{"compound": "AgAuO2", "space_group": "P2_1/c", "method": "HSE", "unit cell volume (Z = 2) [Å³]": 118.2, "volume per atom [Å³]": 14.78}
{"compound": "K2NaGaP2", "space_group": "Ibam", "method": "r²SCAN", "unit cell volume (Z = 4) [Å³]": 608.6}